compound; space group; theory; result
Rb2Cu4Cm4S9; C2/m, monoclinic; r²SCAN; "average Bader charge of Rb 0.82 e; average Bader charge of Cu 0.46 e; Bader partial charge averaged over Cm sites 1.81 e; average Bader charge of S -1.19 e"
Ca3SbP; Cmcm, orthorhombic; r2SCAN+rVV10; "average Bader charge of Ca 1.41 e; average Bader charge of Sb -2.11 e; average Bader charge of P -2.12 e"